[r²SCAN] ScNi [No. 63]: volume of the conventional unit cell = 378.7 Å³, number of atoms in the cell = 24, volume per atom = 15.78 Å³
[PET-MAD-S 1.6 (machine-learned potential)] Sc₅AlN₆ [No. 12]: volume of the unit cell (Z = 2) = 259.3 Å³
[PET-OMAD-S (machine-learned potential)] SrCaCd₄Sb₄ [No. 12]: conventional cell volume = 574.5 Å³, number of formula units Z = 2
[PBEsol] CsGaSBr₂ [No. 33]: cell volume = 688.0 Å³, number of formula units Z = 4
[HSE06] thallium carbonate [No. 12]: unit cell volume = 500.6 Å³, number of formula units Z = 4, volume per atom = 20.86 Å³
[r²SCAN] Ti₂NbC₃ [No. 62]: volume of the conventional unit cell = 252.7 Å³, number of formula units Z = 4
[PBE] GaAlP2 [P3m1]: unit cell volume = 166.9 Å³, number of formula units Z = 2, volume per atom = 20.87 Å³
[PBEsol] HFeSe2 [Cmcm]: unit cell volume = 255.1 Å³, number of formula units Z = 4, volume per atom = 15.94 Å³